Computed values

| crystal | symmetry | theory | result |
|---|---|---|---|
| Pd2TeSe3 | Pc, No. 7 | rev-vdW-DF2 | unit cell volume 254.9 Å³; number of formula units Z 2 |
| Ba2PF | Pca2_1, No. 29 | r2SCAN meta-GGA | cell volume V (Z = 4) 475.8 Å³; volume per atom 29.74 Å³ |